baddeleyite (zirconium dioxide), Ca–Ca complex ($\mathrm{Ca_{Zr}}$–$\mathrm{Ca_{Zr}}$); hybrid DFT (HSE06); E$_b$ for Fermi level in the middle of the gap (positive means attraction): -0.65 eV; E$_b$ for Fermi level at the conduction band minimum (positive means attraction): -0.65 eV
intermetallic Nb$_2$W$_3$ (R$\bar{3}$m); PET-OMAD-S (machine-learned potential) (remark: without LO-TO splitting); ω$_{max}$(Γ): 239 cm^-1
intermetallic Fe$_2$Al$_3$Ga (C2); hybrid DFT (HSE06); average volume per atom: 12.4 Å3/atom
BaN2Ti (P4/nmm); r²SCAN + SOC (remark: The undoped crystal's own electrons and holes change the coefficient by 10 μV/K or more up to 10¹⁸ per cm³ at 900 K, and the second set's often at heavier doping and lower temperature too. Those values hang on the gap, and on giving electrons and holes the same relaxation time. r2SCAN usually makes a gap too narrow. HSE06 gives these bands a gap of 1.74 eV); undoped Seebeck coefficient at 600 K in the density-of-states scattering model: -823 μV K⁻¹; undoped Seebeck coefficient at 900 K in the density-of-states scattering model: -555 μV K⁻¹
silver bismuth oxide Ag$_4$Bi$_2$O$_5$ (Pnna); DFT (r2SCAN); stiffness matrix element C$_{11}$: 106 GPa; stiffness matrix element C$_{12}$: 30.9 GPa; stiffness matrix element C$_{13}$: 32.1 GPa; stiffness matrix element C$_{22}$: 50.4 GPa; stiffness matrix element C$_{23}$: 26.4 GPa; stiffness matrix element C$_{33}$: 59.4 GPa
intermetallic TaNiAl (Imma); DFT (r2SCAN); principal component of the electric field gradient at the tantalum site: -6.02 ×10²¹ V/m²; electric field gradient asymmetry η at the tantalum nucleus: 0.82; unsigned quadrupole coupling constant (QCC) of Ta: 461 MHz; Ta NQR frequency ν$_{NQR}$ (highest line): 91.7 MHz; principal component of the electric field gradient at the nickel site: -1.93 ×10²¹ V/m²; electric field gradient asymmetry η at the nickel nucleus: 0.89
amorphous La2Si2O7, Pt on Si's site; hybrid DFT (HSE06) (remark: this method failed its lab check; a learned potential made the glass); σ[ε(-2/-4)] over sites, level referenced to the VBM: 0.34 eV
intermetallic Rh$_3$Ir (P4/mmm); DFT (r2SCAN); average partial charge on rhodium by Bader partitioning: 0.03 e; average partial charge on iridium by Bader partitioning: -0.09 e
SbBr$_4$(511) (Fd$\bar{3}$m); r²SCAN+rVV10; specific surface energy: 0.10 J/m2
titanium tantalum niobium carbide TiTaNb$_2$C$_2$ (P3m1); DFT-PBEsol; minimum optical phonon frequency ω$_{min}$ at the Γ point (imaginary modes negative): -46.42 cm^-1
Zn$_4$Te$_3$Se (P$\bar{4}$3m), Te vacancy ($\mathrm{V_{Te}}$); r²SCAN+rVV10 with HSE06 band edges; no-phonon line energy for hole trapping by the defect in charge state -2: 1.29 eV; Franck–Condon shift for hole capture at charge -2: 0.25 eV; mean energy of the phonons coupled to hole capture by a centre of charge -2: 20 meV; lower bound on the HR factor for hole capture at charge -2: 12.4; classical activation energy for non-radiative capture of a hole by the defect with charge -2: 1.10 eV; free-to-bound emission peak (radiative hole capture, initial q = -2): 1.04 eV
iron nickel oxide FeNiO$_3$ (R$\bar{3}$); DFT (LDA); electronic DOS in a window of about ±0.2 eV centered on the Fermi energy: 0.921 states/eV per atom; spin polarisation in the vicinity of the Fermi level: -36.25 %; maximum spin magnetic moment on a single atom: 1.402 μB
intermetallic Ba$_2$AgIn$_2$ (C2/m); DFT (r2SCAN); hyperbolic bandwidth: 0.00 eV; mean ε2 over 800–2500 nm (interband only, no Drude term): 30
lithium ytterbium tetraphosphate (LiYbP$_4$O$_{12}$) (C2/c); r²SCAN shifted to the HSE06 gap; refractive index n$_b$ at 589 nm: 1.54; refractive index at 589 nm nearly normal to the bc plane: 1.55; refractive index n for 589 nm light polarised at 9° to the c axis: 1.57
intermetallic MnIrCuZn (F$\bar{4}$3m); DFT (LDA) (remark: not the ground state); net spin moment: 0.89 μB per atom
BaAgScTe2Se (Cmcm); hybrid DFT (HSE06); calculated minimum direct energy gap: 1.60 eV; bandgap calculated with spin–orbit coupling (SOC): 1.04 eV; calculated lowest direct energy gap with spin–orbit effects: 1.41 eV
magnesium zinc sulfide Mg$_3$Zn$_2$S$_5$ (R3m), lattice parameters set to Cd$_3$Zn$_2$S$_5$ values; hybrid DFT (HSE06); calculated direct band gap: 3.339 eV
film of RuGa$_2$(001) on cubic GeTe(111); r²SCAN+rVV10 with HSE06 band edges; valence-band offset (RuGa$_2$ minus GeTe): 0.329 eV; conduction-band offset (RuGa$_2$ minus GeTe): 0.637 eV
Zn3Fe4Mo6O24 (P-1); hybrid DFT (HSE06); calculated minimum direct energy gap: 1.65 eV
CsErZnSe3 (Cmcm); r²SCAN+rVV10; electron band mass: 0.57 mₑ
tin disulfide (SnS$_2$) (R$\bar{3}$m); r²SCAN+rVV10; E$_{exf}$ per unit area: 9.4 meV Å⁻²; energy of exfoliation: 36 meV per atom; interlayer binding energy for an energetically more favourable stacking: 16.1 meV Å⁻²
intermetallic Ca$_2$Pt$_3$In$_5$ (Cmc2$_1$); DFT (r2SCAN); density of electronic states at ε$_F$: 0.46 per eV per atom
intermetallic Hf$_3$Zr$_3$FeAl$_2$ (P$\bar{6}$2m); r²SCAN + SOC; m$_{orb}$(Hf) for M ∥ c: -0.005 μB; Zr orbital moment for magnetization along [120]: 0.000 μB; Fe orbital moment for magnetization along [120]: 0.022 μB
gamma-titanium aluminide (P4/mmm); DFT-PBEsol; electronic DOS in a window of about ±0.4 eV centered on the Fermi energy: 0.902 states/eV per atom